Simulation summary

| Compound | Symmetry | Case | Functional | Result | experiment |
|---|---|---|---|---|---|
| trigonal Sc3As2S | P-3m1, No. 164 | - | PET-OMAD-S (machine-learned potential) | elastic constant C44 75.11 GPa; Poisson's ratio (Hill average) 0.242; longitudinal speed of sound in a polycrystal 5.918 km/s; transverse speed of sound in a polycrystal 3.453 km/s; elastic Debye temperature 427.8 K | - |
| hexagonal Tl3Zr6N4 | P-6m2, No. 187 | - | DFT-r2SCAN | net magnetic moment 0.00 μB/atom | - |
| monoclinic Ag2CuTe2S6 | C2/m, No. 12 | - | DFT-r2SCAN | field gradient Vzz (Ag) 5.55 ×10²¹ V/m²; field gradient's asymmetry (Ag) 0.00; field gradient Vzz (Cu) 2.21 ×10²¹ V/m²; field gradient's asymmetry (Cu) 0.76; quadrupole coupling size (Cu) 11.8 MHz; highest NQR line (Cu) 6.43 MHz | - |
| orthorhombic Tb2TiO5 | - | - | r2SCAN shifted to the HSE06 gap | refractive index at 589 nm (along a) 2.02; refractive index at 589 nm (along b) 2.00; refractive index at 589 nm (along c) 2.02 | - |
| Fm-3m Al(100) on R-3m CaCN2(11-20), fit 4 | - | - | r2SCAN+rVV10 | shortest distance across 2.02 Å; interface dipole 1.82 eV | - |
| rhombohedral Mg2In3CrS8 | R-3m, No. 166 | - | DFT-r2SCAN | net magnetic moment 0.00 μB/atom | - |
| ruarsite (RuAsS) | P21/c | at 600 K | DFT-r2SCAN | lattice thermal conductivity 15 W/(m K); isotopically pure lattice thermal conductivity 16 W/(m K); lattice thermal conductivity in 100 nm grains 9.4 W/(m K); lattice thermal diffusivity 6.2 mm²/s; isochoric heat capacity 2.46 MJ/(m³ K); heat capacity weighted anharmonic linewidth percent of frequency 0.69 | - |
| monoclinic Cs2SnF2Br4 | C2/m, No. 12 | - | B3PW91 | calculated smallest direct gap 4.107 eV | - |
| sodalite-type Ca4Al6O12S | I-43m, No. 217 | - | DFT-r2SCAN | largest longitudinal e 0.54 C/m²; largest longitudinal d 7.0 pC/N; largest shear d 12.2 pC/N; size of hydrostatic d 0.0 pC/N; largest longitudinal g 102 mV m/N; largest thickness coupling k2 3.1 % | - |
| monoclinic Fr5PuO6 | C2/m, No. 12 | - | r2SCAN+rVV10 | magnetisation 0.040 T | - |
| tetragonal ZrVGa | P4/nmm, No. 129 | on the lattice of ZrVSi | DFT-r2SCAN | lowest optical phonon at the zone centre (negative if imaginary) 119.4 cm⁻¹ | - |
| rhombohedral KIO3 | R3c, No. 161 | - | DFT-r2SCAN | static dielectric constant 9.3 | KIO3 (P1): static permittivity 16.9 (at 2 MHz) |